Calculated properties

Within r2SCAN, tetragonal ZnAu$_{2}$Cu$_{4}$ (#139) is found to have a density of states at the Fermi level of 0.27 per eV per atom.
Within r2SCAN, orthorhombic Al$_{3}$GaLa$_{4}$ (#25) is found to have a density of states at the Fermi level of 0.59 per eV per atom.
tetragonal LuBa$_{2}$O$_{4}$ (#139) was studied in r2SCAN, where its density of states at the Fermi level equals 0.61 per eV per atom.
Within r2SCAN, antiperovskite PdNi$_{3}$N is found to have a density of states at the Fermi level of 1.20 per eV per atom.
Within r2SCAN, tetragonal TlPd$_{5}$As (#123) is found to have a density of states at the Fermi level of 0.15 per eV per atom.
Within r2SCAN, HfVMn (Amm2) is found to have a density of states at the Fermi level of 0.92 per eV per atom.
SrNiAl4 (Cmcm) was studied in r2SCAN, where its density of states at the Fermi level equals 0.31 per eV per atom.
V4GeAsN2 (P-6m2) was studied in r2SCAN, where its density of states at the Fermi level equals 0.60 per eV per atom.
trigonal PuCaTe$_{2}$ (#164) was studied in r²SCAN+rVV10, where its density of states at the Fermi level equals 0.32 per eV per atom.
Within r2SCAN, orthorhombic Co$_{7}$Hf$_{2}$ (#69) is found to have a density of states at the Fermi level of 0.92 per eV per atom.
Within r2SCAN, tetragonal Al$_{4}$AgPd$_{3}$Y$_{2}$ (#115) is found to have a density of states at the Fermi level of 0.64 per eV per atom.
monoclinic Al$_{2}$Zn$_{3}$Mg$_{2}$ (#12) was studied in r2SCAN, where its density of states at the Fermi level equals 0.30 per eV per atom.